First-principles data

1. Bi2LuNaO6 (R3): r2SCAN hole eff. mass (directional harmonic avg.) 1.621 m_0
2. WZn3N4 (I-42m): LDA (remark: doubtful) hole eff. mass (directional harmonic avg.) 0.839 m_0
3. Sb3AsN4O4 (P1): PBEsol hole eff. mass (directional harmonic avg.) 2.303 m_0, Hill shear modulus 11.78 GPa, E_Hill 30.26 GPa, frequency of the highest optical mode at Γ in the computed cell 886.9 1/cm, alloy formation enthalpy from the Cc parent compounds SbNO and AsNO -1.205 meV per atom, νH 0.285
4. Zn2HgTe3 (I-4m2): GLLB-SC hole eff. mass (directional harmonic avg.) 0.125 m_0
5. C6H4BrNO3 (P2_1/c), pressurized to 1 GPa: r2SCAN+D3(BJ) hole eff. mass (directional harmonic avg.) 1.268 m_0
6. Zr4Se3S5 (Cm): GFN1-xTB (tight binding) (remark: doubtful: it relaxed to a cell whose proportions differ from the given one's by over 8%) hole eff. mass (directional harmonic avg.) 0.640 m_0, Hill shear modulus 14.59 GPa, E_Hill 39.14 GPa, νH 0.341
7. CuLi2Cl3 (I4/mmm): LDA hole eff. mass (directional harmonic avg.) 0.895 m_0
8. Zn4RhY (F-43m): PBEsol hole eff. mass (directional harmonic avg.) 0.138 m_0, median energy of optical transitions 2.045 eV
9. CaZnO2 (Cmcm): optB88-vdW hole eff. mass (directional harmonic avg.) 1.067 m_0
10. MgSr5Se5S (Cm): r2SCAN hole eff. mass (directional harmonic avg.) 0.481 m_0, frequency of the highest optical mode at Γ in the computed cell 216.3 1/cm, alloy formation enthalpy from the C2/m parent compounds Sr5MgS6 and Sr5MgSe6 4.586 meV per atom
11. α-As2Te3: rev-vdW-DF2 hole eff. mass (directional harmonic avg.) 0.132 m_0; vs measured: hole mass = 0.5 m_e
12. Ba2SeH2 (I4/mmm): AM05 hole eff. mass (directional harmonic avg.) 1.634 m_0, Hill shear modulus 16.72 GPa, E_Hill 43.29 GPa, C11 76.80 GPa, C12 12.05 GPa
13. CuMgRbTe2 (I-4m2), [110] axis strained by +3%, remaining dimensions unchanged: HSE06 (remark: doubtful) hole eff. mass (directional harmonic avg.) 0.712 m_0
14. CClAs (I4mm), at 1.5 GPa: HSE06+D3 (remark: doubtful) hole eff. mass (directional harmonic avg.) 0.998 m_0
15. Zn5CdSe4Te2 (P31m), in the unit cell of MgZn5Se4Te2: PBEsol hole eff. mass (directional harmonic avg.) 0.227 m_0
16. C3H5N9 (P-1): r2SCAN+D3(BJ)-ATM hole eff. mass (directional harmonic avg.) 5.489 m_0
17. In2S2Te (Cc): SCAN+rVV10 hole eff. mass (directional harmonic avg.) 0.543 m_0
18. M-type TaLuO4 (C2/c), +0.5% (001) biaxial strain: r2SCAN hole eff. mass (directional harmonic avg.) 1.826 m_0, strain energy per atom 0.278 meV per atom, average in-plane stress (tensile positive) 1.257 GPa
19. zinc-blende CdSe (F-43m), +2.4% biaxial strain in the (110) plane: SCAN hole eff. mass (directional harmonic avg.) 0.209 m_0, strain energy per atom 7.591 meV per atom, average in-plane stress (tensile positive) 1.892 GPa; vs measured: unstrained CdSe (P63mc): hole mass = 0.6 m_e
20. AuCl3 (P21/c), +3% biaxial strain in the (001) plane: rev-vdW-DF2 (remark: doubtful) hole eff. mass (directional harmonic avg.) 2.304 m_0
21. FrLuSe2 (R-3m): r2SCAN+SOC hole eff. mass (directional harmonic avg.) 0.431 m_0
22. SnGeSi4N8 (Pm), under uniaxial strain of -1% in the [100] direction: r2SCAN hole eff. mass (directional harmonic avg.) 1.424 m_0
23. LuRb2CsI6 (R3): PBEsol (remark: doubtful) hole eff. mass (directional harmonic avg.) 5.082 m_0
24. B4PAs2Sb (R3m): PBEsol hole eff. mass (directional harmonic avg.) 0.283 m_0, Hill shear modulus 118.5 GPa, E_Hill 274.9 GPa, C11 301.3 GPa, C12 55.07 GPa
25. Al5N2PAs2 (Cm): LDA hole eff. mass (directional harmonic avg.) 0.421 m_0
26. K2NbVS4 (P-6m2): WC (remark: doubtful: the gap is so narrow that the bands may be inverted) hole eff. mass (directional harmonic avg.) 0.664 m_0
27. Pb2SO (Pmc2_1): TASK hole eff. mass (directional harmonic avg.) 0.537 m_0
28. AuRbSe (Cmcm): MS2 hole eff. mass (directional harmonic avg.) 0.890 m_0
29. GaInScN3 (P3m1): MVS hole eff. mass (directional harmonic avg.) 0.666 m_0
30. VCa3O4 (Cmmm): r2SCAN-L (remark: not the ground state; doubtful) hole eff. mass (directional harmonic avg.) 6.579 m_0
31. ZnCdGeS4 (I-4): PBEsol hole eff. mass (directional harmonic avg.) 0.433 m_0, Hill shear modulus 23.94 GPa, E_Hill 60.04 GPa, C11 61.97 GPa, C12 33.10 GPa
32. SnPbCl2I2 (P-1): HLE17 (remark: doubtful) hole eff. mass (directional harmonic avg.) 3.297 m_0